crystal & symmetry & functional & mean Bader charge (Pd) [e] & mean Bader charge (Cu) [e] & mean Bader charge (Zn) [e] \\
\hline
Pd$_3$CuZn$_2$ & P4/mmm & DFT-r2SCAN & -0.40 & 0.22 & 0.49 \\